Computed values

formula  symmetry  case  functional  remark  result
ZnSiAsP  I2_12_12_1  silicon-on-zinc antisite  r2SCAN with HSE06 band edges  -  zero phonon line (hole capture at charge +1) 1.16 eV; relaxation energy (hole capture at charge +1) 0.30 eV; mean phonon energy (hole capture at charge +1) 35 meV; lower bound on the Huang Rhys factor (hole capture at charge +1) 8.4; classical barrier to nonradiative capture (hole capture at charge +1) 0.62 eV; emission peak if radiative (hole capture at charge +1) 0.86 eV
ZrO2  Pca21  Cu on Zr's site  r2SCAN with HSE06 band edges  further charges may be stable  zero phonon line (electron capture at charge -1) 3.58 eV; relaxation energy (electron capture at charge -1) 0.74 eV; mean phonon energy (electron capture at charge -1) 61 meV; emission peak if radiative (electron capture at charge -1) 2.84 eV
baddeleyite-type TiO2  P2_1/c  gallium replacing titanium  r2SCAN with HSE06 band edges  -  zero phonon line (electron capture at charge 0) 3.40 eV; relaxation energy (electron capture at charge 0) 0.74 eV; mean phonon energy (electron capture at charge 0) 60 meV; lower bound on the Huang Rhys factor (electron capture at charge 0) 12.5; classical barrier to nonradiative capture (electron capture at charge 0) 2.37 eV; emission peak if radiative (electron capture at charge 0) 2.65 eV
orthorhombic LaScO3  Pnma  Sc vacancy  r2SCAN with HSE06 band edges  -  zero phonon line (electron capture at charge +1) 4.43 eV; relaxation energy (electron capture at charge +1) 3.26 eV; emission peak if radiative (electron capture at charge +1) 1.17 eV; emission width at 300 K (electron capture at charge +1) 1.06 eV
MgZnO2  Pmc21  Li on Zn's site  HSE06 hybrid DFT  further charges may be stable  zero phonon line (electron capture at charge 0) 3.12 eV; relaxation energy (electron capture at charge 0) 1.15 eV; mean phonon energy (electron capture at charge 0) 52 meV; lower bound on the Huang Rhys factor (electron capture at charge 0) 22.0; classical barrier to nonradiative capture (electron capture at charge 0) 0.85 eV; emission peak if radiative (electron capture at charge 0) 1.97 eV
NbK3Se4  Pnma  molybdenum replacing niobium  r2SCAN+rVV10 with HSE06 band edges  -  zero phonon line (electron capture at charge +1) 1.36 eV; relaxation energy (electron capture at charge +1) 0.39 eV; mean phonon energy (electron capture at charge +1) 23 meV; lower bound on the Huang Rhys factor (electron capture at charge +1) 17.4; classical barrier to nonradiative capture (electron capture at charge +1) 0.59 eV; emission peak if radiative (electron capture at charge +1) 0.96 eV
MoMgTeO6  P2_12_12  oxygen vacancy, 4c position, (x, y, z) = (0.15, 0.28, 0.57)  r2SCAN+rVV10 with HSE06 band edges  further charges may be stable  zero phonon line (hole capture at charge +1) 2.74 eV; relaxation energy (hole capture at charge +1) 1.11 eV; mean phonon energy (hole capture at charge +1) 70 meV; lower bound on the Huang Rhys factor (hole capture at charge +1) 15.9; classical barrier to nonradiative capture (hole capture at charge +1) 0.59 eV; emission peak if radiative (hole capture at charge +1) 1.63 eV
ZrS3  P2_1/m  phosphorus replacing sulfur, 2e (0.03, 0.25, 0.83)  r2SCAN+rVV10 with HSE06 band edges  -  zero phonon line (hole capture at charge -1) 1.26 eV; relaxation energy (hole capture at charge -1) 0.27 eV; mean phonon energy (hole capture at charge -1) 34 meV; lower bound on the Huang Rhys factor (hole capture at charge -1) 7.8; classical barrier to nonradiative capture (hole capture at charge -1) 0.93 eV; emission peak if radiative (hole capture at charge -1) 1.00 eV
CaCN2  R-3m  silicon replacing nitrogen  r2SCAN with HSE06 band edges  further charges may be stable  zero phonon line (electron capture at charge 0) 1.88 eV; relaxation energy (electron capture at charge 0) 0.64 eV; mean phonon energy (electron capture at charge 0) 88 meV; lower bound on the Huang Rhys factor (electron capture at charge 0) 7.3; classical barrier to nonradiative capture (electron capture at charge 0) 0.60 eV; emission peak if radiative (electron capture at charge 0) 1.24 eV
AlCuBr4  P-42c  interstitial hydrogen atom  r2SCAN+rVV10 with HSE06 band edges  -  zero phonon line (electron capture at charge 0) 2.10 eV; relaxation energy (electron capture at charge 0) 0.65 eV; mean phonon energy (electron capture at charge 0) 81 meV; classical barrier to nonradiative capture (electron capture at charge 0) 0.81 eV; emission peak if radiative (electron capture at charge 0) 1.45 eV; emission width at 300 K (electron capture at charge 0) 0.56 eV
BS2  P2_1/c  phosphorus replacing sulfur, 4e (0.39, 0.74, 0.78)  r2SCAN+rVV10 with HSE06 band edges  -  zero phonon line (hole capture at charge -1) 2.04 eV; relaxation energy (hole capture at charge -1) 0.16 eV; mean phonon energy (hole capture at charge -1) 84 meV; lower bound on the Huang Rhys factor (hole capture at charge -1) 1.9; classical barrier to nonradiative capture (hole capture at charge -1) 5.61 eV; emission peak if radiative (hole capture at charge -1) 1.88 eV
SnSrO3  Imma  strontium-on-tin antisite  r2SCAN with HSE06 band edges  further charges may be stable; The perfect crystal gains by a distortion that a defect or a carrier set off in another calculation, so it is probably unstable at 0 K, and these numbers are for the undistorted form  zero phonon line (electron capture at charge -1) 2.03 eV; relaxation energy (electron capture at charge -1) 1.39 eV; mean phonon energy (electron capture at charge -1) 52 meV; lower bound on the Huang Rhys factor (electron capture at charge -1) 26.7; classical barrier to nonradiative capture (electron capture at charge -1) 0.08 eV
Re6Se7I4  R3c  Te on I's site, site 6a at 0 0 0.14  r2SCAN+rVV10 with HSE06 band edges  further charges may be stable  zero phonon line (electron capture at charge 0) 1.76 eV; relaxation energy (electron capture at charge 0) 0.08 eV; emission peak if radiative (electron capture at charge 0) 1.68 eV; emission width at 300 K (electron capture at charge 0) 0.15 eV
2H-MoS2  -  sulfur-on-molybdenum antisite  r2SCAN+rVV10 with HSE06 band edges  -  zero phonon line (hole capture at charge -1) 0.80 eV; relaxation energy (hole capture at charge -1) 0.03 eV; emission peak if radiative (hole capture at charge -1) 0.77 eV; emission width at 300 K (hole capture at charge -1) 0.09 eV
rock-salt PbTe  Fm-3m  tellurium-on-lead antisite  r2SCAN+rVV10 with HSE06 band edges  further charges may be stable  zero phonon line (electron capture at charge -1) 0.60 eV; relaxation energy (electron capture at charge -1) 0.27 eV; emission peak if radiative (electron capture at charge -1) 0.33 eV; emission width at 300 K (electron capture at charge -1) 0.28 eV
alpha-AlLi5O4  -  magnesium replacing aluminum  r2SCAN with HSE06 band edges  further charges may be stable  zero phonon line (electron capture at charge 0) 4.45 eV; relaxation energy (electron capture at charge 0) 1.19 eV; mean phonon energy (electron capture at charge 0) 74 meV; lower bound on the Huang Rhys factor (electron capture at charge 0) 16.1; classical barrier to nonradiative capture (electron capture at charge 0) 2.23 eV; emission peak if radiative (electron capture at charge 0) 3.26 eV
CdSiP2  I-42d  As on Si's site  HSE06 hybrid DFT  -  zero phonon line (hole capture at charge 0) 1.57 eV; relaxation energy (hole capture at charge 0) 0.24 eV; mean phonon energy (hole capture at charge 0) 40 meV; lower bound on the Huang Rhys factor (hole capture at charge 0) 6.0; classical barrier to nonradiative capture (hole capture at charge 0) 1.89 eV; emission peak if radiative (hole capture at charge 0) 1.33 eV
AsS2  P2_1  nitrogen replacing sulfur, at (0.32, 0.51, 0.98), Wyckoff 2a  r2SCAN+rVV10 with HSE06 band edges  -  zero phonon line (electron capture at charge 0) 1.19 eV; relaxation energy (electron capture at charge 0) 0.41 eV; mean phonon energy (electron capture at charge 0) 36 meV; lower bound on the Huang Rhys factor (electron capture at charge 0) 11.4; classical barrier to nonradiative capture (electron capture at charge 0) 0.38 eV; emission peak if radiative (electron capture at charge 0) 0.79 eV
zinc-blende GaAs  F-43m  Cr on Ga's site  r2SCAN with HSE06 band edges  -  zero phonon line (hole capture at charge -1) 0.83 eV; relaxation energy (hole capture at charge -1) 0.12 eV; mean phonon energy (hole capture at charge -1) 22 meV; lower bound on the Huang Rhys factor (hole capture at charge -1) 5.7; classical barrier to nonradiative capture (hole capture at charge -1) 1.01 eV; emission peak if radiative (hole capture at charge -1) 0.71 eV
BaMoO3(SeO3)  P21/c  Cl on O's site, site 4e at 0.49 0.15 0.33  r2SCAN with HSE06 band edges  further charges may be stable  zero phonon line (hole capture at charge -1) 2.95 eV; relaxation energy (hole capture at charge -1) 0.82 eV; mean phonon energy (hole capture at charge -1) 61 meV; lower bound on the Huang Rhys factor (hole capture at charge -1) 13.4; emission peak if radiative (hole capture at charge -1) 2.13 eV
Y2SrSi3O10  P-1  fluorine replacing oxygen, 2i site at (0.03, 0.71, 0.04)  r2SCAN with HSE06 band edges  -  zero phonon line (hole capture at charge -1) 5.17 eV; relaxation energy (hole capture at charge -1) 2.24 eV; mean phonon energy (hole capture at charge -1) 58 meV; lower bound on the Huang Rhys factor (hole capture at charge -1) 38.5; classical barrier to nonradiative capture (hole capture at charge -1) 0.96 eV; emission peak if radiative (hole capture at charge -1) 2.93 eV
Cu2Mg2Sr3As4  P-3m1  promethium replacing strontium, at (0, 0, 0), Wyckoff 1a  r2SCAN with HSE06 band edges  -  zero phonon line (hole capture at charge 0) 0.66 eV; relaxation energy (hole capture at charge 0) 0.09 eV; emission peak if radiative (hole capture at charge 0) 0.56 eV; emission width at 300 K (hole capture at charge 0) 0.16 eV
Sr2TiO9P2  Cc  titanium interstitial  r2SCAN with HSE06 band edges  further charges may be stable  zero phonon line (hole capture at charge +3) 2.51 eV; relaxation energy (hole capture at charge +3) 1.04 eV; mean phonon energy (hole capture at charge +3) 79 meV; lower bound on the Huang Rhys factor (hole capture at charge +3) 13.1; emission peak if radiative (hole capture at charge +3) 1.47 eV
tetragonal TiBaO3  P4mm  ruthenium replacing barium  r2SCAN with HSE06 band edges  further charges may be stable; By its imaginary polar vibration the perfect crystal would distort at 0 K, and these numbers are for the undistorted form  zero phonon line (electron capture at charge +4) 1.75 eV
PtP2O6  Pmna  platinum vacancy  r2SCAN with HSE06 band edges  further charges may be stable  zero phonon line (electron capture at charge -1) 2.47 eV; relaxation energy (electron capture at charge -1) 0.70 eV; mean phonon energy (electron capture at charge -1) 117 meV; lower bound on the Huang Rhys factor (electron capture at charge -1) 6.0; classical barrier to nonradiative capture (electron capture at charge -1) 1.13 eV; emission peak if radiative (electron capture at charge -1) 1.78 eV
Hf3GeO8  P-43m  germanium-on-hafnium antisite  r2SCAN with HSE06 band edges  -  zero phonon line (hole capture at charge -2) 3.46 eV; relaxation energy (hole capture at charge -2) 1.27 eV; mean phonon energy (hole capture at charge -2) 52 meV; lower bound on the Huang Rhys factor (hole capture at charge -2) 24.3; classical barrier to nonradiative capture (hole capture at charge -2) 0.95 eV; emission peak if radiative (hole capture at charge -2) 2.19 eV
MoWS4  P-6m2  interstitial hydrogen atom  r2SCAN+rVV10 with HSE06 band edges  further charges may be stable  zero phonon line (hole capture at charge 0) 0.90 eV; relaxation energy (hole capture at charge 0) 0.57 eV; mean phonon energy (hole capture at charge 0) 38 meV; lower bound on the Huang Rhys factor (hole capture at charge 0) 14.8; classical barrier to nonradiative capture (hole capture at charge 0) 0.05 eV
BeO  P42/mnm  O vacancy  r2SCAN with HSE06 band edges  further charges may be stable  zero phonon line (electron capture at charge +1) 5.04 eV; relaxation energy (electron capture at charge +1) 1.74 eV; mean phonon energy (electron capture at charge +1) 92 meV; lower bound on the Huang Rhys factor (electron capture at charge +1) 18.8; classical barrier to nonradiative capture (electron capture at charge +1) 1.57 eV; emission peak if radiative (electron capture at charge +1) 3.31 eV
Al2GaP3  Cc  phosphorus interstitial  r2SCAN with HSE06 band edges  -  zero phonon line (hole capture at charge 0) 1.18 eV; relaxation energy (hole capture at charge 0) 0.95 eV
CuPt-ordered AlGaAs2  -  europium replacing gallium  r2SCAN with HSE06 band edges  further charges may be stable  zero phonon line (hole capture at charge -1) 1.00 eV; relaxation energy (hole capture at charge -1) 0.15 eV; mean phonon energy (hole capture at charge -1) 19 meV; classical barrier to nonradiative capture (hole capture at charge -1) 1.21 eV; emission peak if radiative (hole capture at charge -1) 0.85 eV; emission width at 300 K (hole capture at charge -1) 0.21 eV
Al2SrSb2O7  R32  antimony-on-aluminum antisite  r2SCAN with HSE06 band edges  further charges may be stable  zero phonon line (electron capture at charge +1) 2.93 eV; relaxation energy (electron capture at charge +1) 1.13 eV; mean phonon energy (electron capture at charge +1) 62 meV; lower bound on the Huang Rhys factor (electron capture at charge +1) 18.2; classical barrier to nonradiative capture (electron capture at charge +1) 0.73 eV; emission peak if radiative (electron capture at charge +1) 1.81 eV
orthorhombic Cs2SO4  -  sodium replacing cesium, 4c position, (x, y, z) = (0.01, 0.25, 0.2)  r2SCAN with HSE06 band edges  -  zero phonon line (electron capture at charge +1) 5.88 eV; relaxation energy (electron capture at charge +1) 1.28 eV; mean phonon energy (electron capture at charge +1) 78 meV; classical barrier to nonradiative capture (electron capture at charge +1) 4.16 eV; emission peak if radiative (electron capture at charge +1) 4.61 eV; emission width at 300 K (electron capture at charge +1) 0.78 eV